Calculated properties

Q: What does optPBE-vdW give for MgIrCuZn intermetallic in Pmmm, No. 47?
A: The conventional cell volume (Z = 1) is 57.48 Å³.

Task: estimate the MACE-MPA-0 (machine-learned potential) result for BaGeAs2O8 in C2/m.
Answer: conventional cell volume 357.2 Å³, number of formula units Z 2 and volume per atom 14.88 Å³

Task: estimate the HSE06 result for ZrNi2Al intermetallic in Fm-3m, No. 225.
Answer: conventional cell volume 224.8 Å³ and number of formula units Z 4

Task: estimate the PBEsol result for Cs2LiAlH6 (cesium lithium aluminum hydride) in P-3m1, No. 164.
Answer: conventional cell volume (Z = 1) 155.1 Å³

Task: estimate the BLYP result for Cu2NiSn in Fm-3m.
Answer: conventional cell volume (Z = 4) 240.0 Å³

Task: estimate the r2SCAN result for AsFeOSr in Pm, No. 6.
Answer: conventional cell volume (24 atoms) 427.0 Å³ and volume per atom 17.79 Å³

Q: What does rev-vdW-DF2 give for AlInS3 in R3m?
A: The conventional cell volume (hexagonal axes) is 324.6 Å³ and the number of atoms in the cell is 15.

Q: What does r2SCAN give for CuNa2S4Sb in I-42m, No. 121?
A: The conventional cell volume (16 atoms) is 390.6 Å³ and the volume per atom is 24.41 Å³.

Q: What does PET-OMat-S (machine-learned potential) give for CrIr2Rh intermetallic in Ama2, No. 40?
A: The conventional cell volume (Z = 4) is 218.5 Å³ and the volume per atom is 13.65 Å³.

Task: estimate the r2SCAN result for Ag4Au4As (silver gold arsenide) in I4/mmm, No. 139.
Answer: conventional cell volume 316.6 Å³, number of formula units Z 2 and volume per atom 17.59 Å³

Q: What does HSE06 give for beta-Mg3As2 in P-3m1?
A: The conventional cell volume (5 atoms) is 105.9 Å³.

Q: What does PET-MAD-S 1.6 (machine-learned potential) give for Hg3Zn2Se5 (mercury zinc selenide) in R3m, No. 160?
A: The conventional cell volume (hexagonal axes) is 804.9 Å³ and the number of formula units Z is 3.

Q: What does HSEsol give for CsAuS3 (cesium gold sulfide) in C2/c, No. 15?
A: The conventional cell volume is 577.2 Å³, the number of atoms in the cell is 20 and the volume per atom is 28.86 Å³.

Q: What does EAM (force field) give for Pt5Ni4Au in P4/mmm?
A: The conventional cell volume (10 atoms) is 133.2 Å³ and the volume per atom is 13.32 Å³.

Q: What does PBE give for CeCu2Ge2 (cerium copper germanide) in I4/mmm, No. 139?
A: The conventional cell volume (Z = 2) is 177.1 Å³.

Q: What does r2SCAN+rVV10 give for BaNi2 intermetallic in P21/m, No. 11?
A: The conventional cell volume (6 atoms) is 165.5 Å³.